At the r2SCAN level, the Y-Co-Ga compound Y2Co2Ga (space group Cmmm) shows a net magnetic moment μ of 0.0 Bohr magnetons per atom.
According to r2SCAN, La4RuAg2 (space group C2/m) has a C11 of 56.9 GPa, a C12 of 48.4 GPa, a C13 of 25.7 GPa, a C22 of 70.8 GPa, a C23 of 44.7 GPa and a C33 of 43.8 GPa.
At the r2SCAN level, the strontium iridium silicide SrIrSi2 (space group Cmcm) shows a real part of the relative permittivity at 633 nm of -1.5 and an imaginary part of the dielectric function at 633 nm of 10.
According to r²SCAN+rVV10 with HSE06 band edges, CuPd (110)/Si2N2O (010) has an n-type Schottky barrier of 4.39 eV.
According to r2SCAN, the Ba-Mg-Zn compound Ba2Mg5Zn12 (space group R-3m) has a reflectance (λ = 450 nm) of 69 %, a reflectance (λ = 550 nm) of 71 %, a reflectance (λ = 633 nm) of 72 % and a reflectance (λ = 650 nm) of 72 %.
At the r2SCAN level, NbCo4Ga (space group F-43m) shows a real part of the relative permittivity at 633 nm of -3.8 and an imaginary part of the dielectric function at 633 nm of 24.
At the r2SCAN level, the zirconium tin antimonide Zr3Sn4Sb2 (space group C2) shows a CIELAB lightness L* of 82, an a* (CIELAB colour) of -2, a CIELAB yellow-blue coordinate b* of 2 and a CIE 1976 a,b chroma of 3.
At the r²SCAN+rVV10 level, Ba2LaInS5 (space group Cmc21) shows a ⟨V_Bader⟩(Ba) of 26.3 Å3, a ⟨V_Bader⟩(La) of 21.1 Å3, a ⟨V_Bader⟩(In) of 18.1 Å3 and a ⟨V_Bader⟩(S) of 31.2 Å3.
According to r2SCAN, Dy4B6O15 (space group C2/c) has a C46 of 27.7 GPa.
At the HSE06 level, a free-standing 2D crystal of Bi2Sb2S3Se3 (remark: doubtful) shows an electron affinity (EA) of 4.4 eV.
At the r²SCAN+rVV10 level, amorphous Al54La46 oxide (remark: a learned potential made the glass; this method failed its lab check; its conductivities tend to be low) shows a kAF (T = 600 K) of 0.922 W/m·K.
At the r²SCAN and r²SCAN+rVV10 level, UO2(O2)·4H2O (space group C2/c) shows an ωLO,max of 3554 cm^-1.
At the r2SCAN level, the 193Ir Mössbauer spectrum of V-Ru-Ir compound V4Ru3Ir (space group Pmmm) shows an Ir isomer shift relative to Ir metal of 1.28 mm/s.
At the r²SCAN with HSE06 band edges level, interstitial Pt in Na2PtH6 (space group Fm-3m) (in equilibrium with the phases into which the crystal would decompose) shows a defect formation energy at mid-gap of 1.41 eV.
According to r²SCAN+rVV10, Sb (0001) (R-3m) on Ni2Si (101) (Pnma) has an interface separation energy of 1.49 J/m², a minimum atom–atom distance between film and substrate of 2.45 Å and a work function difference (Sb minus Ni2Si) of -0.881 eV.
According to HSE06 with spin–orbit coupling, negative charge carriers (e⁻) in Li2B6O9F2 (space group Cc) has a Seebeck coefficient S at T = 300 K and doping concentration 1e+18 cm⁻³ of -440 uV/K, a Seebeck coefficient S at T = 300 K and doping concentration 1e+19 cm⁻³ of -246 uV/K, a Seebeck coefficient S at T = 300 K and doping concentration 1e+20 cm⁻³ of -87 uV/K and a Seebeck coefficient S at T = 300 K and doping concentration 1e+21 cm⁻³ of -6 uV/K.
At the r2SCAN level, the strontium palladium oxide Sr6Pd2O (space group P21/c) shows a ρλ product along the least favorable axis of 67.0 ×10⁻¹⁶ Ω m².
According to r²SCAN+rVV10, AuS2O6F2 (space group P-1) (remark: has imaginary modes) has a lowest phonon frequency ω_min (imaginary shown as negative) of -38 cm^-1, a frequency of the highest phonon mode of 1363 cm^-1 and a highest zone-center longitudinal optical phonon frequency of 1363 cm^-1.
According to r²SCAN+rVV10, the rubidium mercury palladium chloride Rb2HgPdCl6 (space group I4/mmm) has an energy above the ground-state hull of 21 meV atom⁻¹, an E_coh of 2.89 eV atom⁻¹, a mass density of 4.12 g/cm3 and a DFT+SOC formation energy of -1.419 eV atom⁻¹.
According to r²SCAN+rVV10, KMgH3 (110) (Pm-3m) on CoAl2O4 (110) (Fd-3m) has an interface separation energy of 2.21 J/m², a minimum atom–atom distance between film and substrate of 1.67 Å and an interface dipole of -1.50 eV.
According to r²SCAN with spin–orbit coupling, negative charge carriers (e⁻) in NdTeCl (space group P4/nmm) (remark: The undoped crystal's own electrons and holes change the coefficient by 10 μV/K or more up to 10¹⁸ per cm³ at 600 K and up to 10¹⁹ at 900 K, and the second set's often at heavier doping and lower temperature too. Those values hang on the gap, and on giving electrons and holes the same relaxation time. r2SCAN usually makes a gap too narrow. In the DFT code and without spin-orbit coupling, HSE06 gives these bands a gap of 1.00 eV) has a (PF/τ)_max (300 K) of 3.0 ×10¹⁰ W/(m K² s), a (PF/τ)_max (600 K) of 8.2 ×10¹⁰ W/(m K² s) and a (PF/τ)_max (900 K) of 14 ×10¹⁰ W/(m K² s).
At the r2SCAN level, Co3C (space group Pnma) shows a frequency of the highest phonon mode of 607 cm^-1, an average phonon frequency ⟨ω⟩ of 276 cm^-1, a TD derived from the average phonon frequency of 529 K, a largest gap in the phonon spectrum of 91 cm^-1, a zero-point vibrational energy of 51.3 meV atom⁻¹ and a specific heat at constant volume at 298 K of 0.448 J/(g K).
According to r²SCAN+rVV10, K2MoO2S2 (space group C2/c) has a C44 of 11.9 GPa, a C55 of 5.7 GPa, a C66 of 9.1 GPa, a C15 of 5.5 GPa, a C25 of 0.9 GPa and a C35 of 0.5 GPa.
At the r2SCAN level, Ba6SrYb2Al6O18 (space group Pnnm) shows a net magnetic moment μ of 0.0 Bohr magnetons per atom.